monoclinic Rb₄OsO₄ in C2/m
functional: r2SCAN meta-GGA
calculated bandgap: 0.92 eV